{"compound": "K2MnNiF8", "space_group": "P21/c", "method": "DFT (r2SCAN)", "remark": "another spin order may be lower", "net moment per formula unit [μB]": 4.99}
{"compound": "HgMnCl6", "space_group": "C2/m, no. 12", "method": "DFT (LDA)", "remark": "another spin order may be lower", "total spin moment [μB/formula unit]": 2.99}
{"compound": "Cs3NiFeO4", "space_group": "Cmcm, no. 63", "method": "PBE+U", "remark": "another spin order may be lower", "magnetic moment [μB per formula unit]": 3.00}
{"compound": "BaYFe4O7", "space_group": "I-4", "method": "DFT (r2SCAN)", "remark": "another spin order may be lower", "total spin moment per formula unit [μB]": 17.00}
{"compound": "TiSn2O4", "space_group": "P42/mbc, no. 135", "method": "r²SCAN+rVV10", "total magnetic moment [μB per formula unit]": 0.00}
{"compound": "NpNiB4", "space_group": "Pbam", "method": "DFT (r2SCAN)", "remark": "the magnetic order is undecided", "net moment per formula unit [μB]": 3.50}
{"compound": "NaFeIr2O8", "space_group": "P2/c, no. 13", "method": "hybrid DFT (HSE06)", "magnetic moment per formula unit [μB]": 0.00}
{"compound": "NaNdBr4", "space_group": "P-1, no. 2", "method": "r²SCAN+rVV10", "remark": "4f moments left out", "total magnetic moment [μB per formula unit]": 0.00}
{"compound": "CsOsBr6", "space_group": "R-3m", "method": "DFT (LDA)", "remark": "another spin order may be lower", "total spin moment per formula unit [μB]": 3.00}
{"compound": "Cr2OSI2", "space_group": "Pmm2, no. 25", "method": "HSEsol", "remark": "another spin order may be lower", "net magnetic moment [μB/formula unit]": 6.0}
{"compound": "Li2W2O7 (lithium ditungstate)", "space_group": "P-1, no. 2", "method": "DFT (r2SCAN)", "net magnetic moment [μB/formula unit]": 0.00}
{"compound": "Ba8SrIn2", "space_group": "Imm2, no. 44", "method": "DFT (r2SCAN)", "magnetic moment [μB/formula unit]": 0.10}
{"compound": "BaThO3", "space_group": "Pnma", "method": "DFT (r2SCAN)", "magnetic moment [μB per formula unit]": 0.00}
{"compound": "Ba2TiNbO6", "space_group": "Fm-3m, no. 225", "method": "DFT (r2SCAN)", "total spin moment [μB per formula unit]": 0.00}
{"compound": "Ga3Ge", "space_group": "Fm-3m, no. 225", "method": "r²SCAN+rVV10", "total magnetic moment [μB per formula unit]": 0.00}
{"compound": "AlSiP", "space_group": "R3m, no. 160", "method": "hybrid DFT (HSE06)", "total magnetic moment [μB per formula unit]": 0.00}